Calculated properties

crystal  symmetry  functional  remark  result  experiment
MnO₃V  No. 63  r²SCAN+U  -  computed least direct gap 2.26 eV  -
CeCsS₂  No. 166  HSE06  -  computed least direct gap 2.83 eV  -
Cu₃SeTe₃V  No. 160  HSE06  -  computed least direct gap 1.52 eV; density 5.68 g/cm³; energy above competing phases 51 meV/atom  -
C₆H₆Cl₃N₃O₂  No. 14  r²SCAN+rVV10  -  computed least direct gap 3.48 eV  -
SnTe  No. 87  r²SCANh  -  computed least direct gap 1.30 eV; density 5.66 g/cm³; energy above competing phases 36 meV/atom  SnTe (Fm-3m): density = 6.45 g/cm³ (298 K); SnTe (NaCl type, Fm-3m): band gap = 0.3 eV
GaTiF5  C2/c  HSE06  -  computed least direct gap 2.71 eV; computed band gap with spin-orbit coupling 2.71 eV  -
O₂SeSm₂  No. 164  HSE06  4f levels left out  computed least direct gap 3.52 eV  -
Ca₃Cl₈V  No. 166  r²SCAN+U+rVV10  -  computed least direct gap 3.26 eV  -
Br₂HgMg₂S₂  No. 12  HSE06  -  computed least direct gap 3.68 eV; density 4.18 g/cm³; energy above competing phases 11 meV/atom  -
Cd₂Cs₃F₉Mn  No. 164  r²SCAN+U  -  computed least direct gap 3.01 eV  -
ZnAlAsS  R3m  HSE06  -  computed least direct gap 2.22 eV; density 3.85 g/cm³; energy above competing phases 2 meV/atom  -
As₂MnO₆  No. 162  HSE06  -  computed least direct gap 3.76 eV; computed band gap with spin-orbit coupling 3.65 eV  -